Ag2PbBr4 (C2/m) was studied in MS0, where its computed band-gap energy equals 2.69 eV.
tetragonal PtLiH (P4/mmm) was studied in HSE06, where its V/N equals 10.1 Å^3/atom.
trigonal Tc2HgLaO8 (P-3m1) was studied in r2SCAN+rVV10, where its total magnetic moment per atom equals 0.08 μ_B/atom.
orthorhombic AtCl3 (Cmc21) was studied in PET-MAD-S 1.6+D3(BJ) (machine-learned potential), where its lowest zone-centre optic mode frequency (negative when imaginary) equals 36.49 1/cm.
Within HSE06, the silicon-vacancy pair (Si_La–V_La) in hexagonal La2O3 (P-3m1) (remark: the host may rearrange around Si_La–v_La(+1); Si_La–v_La can rearrange into a lower defect; the host may rearrange around v_La(0)) is found to have an association energy for Fermi level at the host's own trapped hole's level (energy released on pairing) of 0.65 eV.
Cs2MoF5 (P4/mmm) (+1.5% biaxial strain in the (001) plane, other dimensions held) was studied in r2SCANh (remark: not the ground state), where its largest local magnetic moment (spin contribution) equals 2.578 μB.
Within r²SCAN, rhombohedral TaLiN2 (R-3m) is found to have a mass density of 8.61 g/cm^3, a decomposition energy ΔE_d (compound minus competing phases) of 47 meV atom⁻¹ and a cohesive energy (E_coh) of 6.01 eV atom⁻¹.
Within r2SCAN+rVV10, trigonal Gd2NBr2 (P-3m1) is found to have a shortest Gd–N bond length of 2.50 Å and a shortest Gd–Br bond length of 2.90 Å.
monoclinic YLiCl4 (C2/m) (+2% strain along the [010] axis, no transverse cell relaxation) was studied in rVV10, where its energy relative to the unstrained structure equals 1.686 meV atom⁻¹ and its longitudinal stress in uniaxial tension (+) or compression (−) equals 1.067 GPa.
cubic Ag36Tl7Te22 (Fm-3m) was studied in r2SCAN+rVV10, where its Fermi-level density of states g(E_F) in the presence of SOC equals 0.21 per eV per atom.
Within r2SCAN+rVV10, Cu6TiNbTe8 (P-4m2) is found to have a Cu 3d contribution to N(E_F) in states per eV per Cu atom of 0.44, a Ti 3d contribution to N(E_F) in states per eV per Ti atom of 1.20, a Nb 4d contribution to N(E_F) in states per eV per Nb atom of 0.64, a Te 5s contribution to N(E_F) in states per eV per Te atom of 0.004 and a Te 5p contribution to N(E_F) in states per eV per Te atom of 0.65.
Within HSE06, monoclinic Al4PAs3 (Pm) is found to have a computed largest spacing between adjacent energy levels near the Fermi level of 2.346 eV and a computed energy separation between the highest filled and lowest empty states of 2.346 eV.
Within HSE06, trigonal TiRh2Sr4O9 (P321) is found to have a computed E_g^dir of 3.82 eV and a computed electronic band gap E_g with SOC included of 3.83 eV.
Within HSE06 + SOC, hole carriers in tetragonal SnZnCuAgSe4 (I-4) is found to have a max. power factor/τ (Seebeck magnitude ≥ 100 μV/K, T = 300 K) of 7.5 ×10¹⁰ W/(m K² s).
rhombohedral ScY3La4S8 (R-3m) was studied in r²SCAN, where its average QTAIM charge of La equals 1.46 e, its average QTAIM charge of Y equals 1.81 e, its average QTAIM charge of Sc equals 1.68 e and its average QTAIM charge of S equals -1.62 e.
Sr6S5Se (C2/m) (+2.25% biaxial strain in the (001) plane) was studied in MACE-MPA-0 (machine-learned potential) (remark: without LO-TO splitting), where its highest phonon wavenumber at q = 0 (without LO–TO splitting) equals 209 1/cm.